Q: What does rVV10 give for Sn<sub>2</sub>TiS<sub>3</sub>Se<sub>3</sub> (space group R3)?
A: The conventional cell volume (hexagonal axes, 27 atoms) is 660.0 Å³.